C₂H₅N₃OS in P2₁/c, no. 14 by r²SCAN+rVV10 -> isochoric heat capacity (50 K) 32 J/(mol K), isochoric heat capacity (100 K) 60 J/(mol K), isochoric heat capacity (200 K) 97 J/(mol K), isochoric heat capacity (298 K) 127 J/(mol K), isochoric heat capacity (600 K) 192 J/(mol K), isochoric heat capacity (1000 K) 235 J/(mol K)
Mo₂Fe₅SiB₂ in P4/mbm, no. 127 by r2SCAN -> energy above hull 158 meV/atom, cohesive energy 5.32 eV/atom, states at Fermi level 0.60 per eV per atom, unenhanced Sommerfeld coefficient 14.2 mJ/(mol K²), density 8.35 g/cm³
YCo₃Si₂ in Imma, no. 74 by r2SCAN -> energy above hull 26 meV/atom, cohesive energy 5.21 eV/atom, states at Fermi level 0.28 per eV per atom, unenhanced Sommerfeld coefficient 4.02 mJ/(mol K²), density 6.70 g/cm³
MgNiRh₄Al₂ in P4/mmm, no. 123 by r2SCAN -> energy above hull 21 meV/atom, cohesive energy 5.15 eV/atom, states at Fermi level 0.28 per eV per atom, unenhanced Sommerfeld coefficient 5.20 mJ/(mol K²), density 8.55 g/cm³
Ru2TiSi in Fm-3m by r2SCAN -> isochoric heat capacity (50 K) 9.2 J/(mol K), isochoric heat capacity (100 K) 40.8 J/(mol K), isochoric heat capacity (200 K) 76.8 J/(mol K), isochoric heat capacity (298 K) 88.0 J/(mol K), isochoric heat capacity (600 K) 96.8 J/(mol K), isochoric heat capacity (1000 K) 98.8 J/(mol K)
MoMnGaC in P-6m2, no. 187 by r2SCAN -> energy above hull 65 meV/atom, cohesive energy 4.96 eV/atom, states at Fermi level 0.54 per eV per atom, unenhanced Sommerfeld coefficient 5.08 mJ/(mol K²), density 7.82 g/cm³
Er(SeO3)Cl in Pnma by r2SCAN -> vibrational entropy (50 K) 18.6 J/(mol K), vibrational entropy (100 K) 54.0 J/(mol K), vibrational entropy (200 K) 114.0 J/(mol K), vibrational entropy (298 K) 159.0 J/(mol K), vibrational entropy (600 K) 250.8 J/(mol K), vibrational entropy (1000 K) 323.4 J/(mol K)
WCrIr₂ in I4/mmm, no. 139 by r2SCAN -> energy above hull 34 meV/atom, cohesive energy 6.67 eV/atom, states at Fermi level 0.61 per eV per atom, unenhanced Sommerfeld coefficient 5.76 mJ/(mol K²), density 18.16 g/cm³, formation energy with spin-orbit coupling -0.238 eV/atom
Rb₃Pt₂O₆ in R-3, no. 148 by r2SCAN -> energy above hull 0.0 meV/atom, cohesive energy 3.92 eV/atom, states at Fermi level 0.20 per eV per atom, unenhanced Sommerfeld coefficient 5.1 mJ/(mol K²), density 6.17 g/cm³, formation energy with spin-orbit coupling -1.160 eV/atom
Pd4Ge3Si in Pm by r2SCAN -> energy above hull 30 meV/atom, cohesive energy 4.53 eV/atom, states at Fermi level 0.25 per eV per atom, unenhanced Sommerfeld coefficient 4.80 mJ/(mol K²), density 8.82 g/cm³
Ta₄CoSi(100) slab in I422, no. 97, thickness t = 6.1 Å by PBEsol+DMFT -> electronic heat capacity coefficient γ 24.246 mJ/(mol K²)
NbAsP in C2/m by r2SCAN -> lowest optical phonon at the zone centre (negative if imaginary) 145.1 cm⁻¹, mean linear thermal expansion coefficient at 300 K 6.459 10⁻⁶/K, mean Grüneisen parameter at 300 K 1.295, heat capacity at constant pressure at 300 K 67.44 J/(mol K), entropy at 298.15 K 74.64 J/(mol K)
Ni₉Zn₂Ge in P4/mmm, no. 123 by r2SCAN -> energy above hull 17 meV/atom, cohesive energy 4.21 eV/atom, states at Fermi level 0.61 per eV per atom, unenhanced Sommerfeld coefficient 17.3 mJ/(mol K²), density 9.18 g/cm³
RbCaH₃ in Pm-3m, no. 221 by r2SCAN -> isochoric heat capacity (50 K) 25.5 J/(mol K), isochoric heat capacity (100 K) 44.0 J/(mol K), isochoric heat capacity (200 K) 67.5 J/(mol K), isochoric heat capacity (298 K) 83.0 J/(mol K), isochoric heat capacity (600 K) 107.0 J/(mol K), isochoric heat capacity (1000 K) 117.0 J/(mol K)
ZrCu glass by r2SCAN (remark: a learned potential made the glass) -> states at Fermi level 0.81 per eV per atom, bare Sommerfeld coefficient 2.3 ×10⁻⁴ k_B/K per atom
SrPtNi in Imma by PBEsol+DMFT -> electronic heat capacity coefficient γ 10.137 mJ/(mol K²)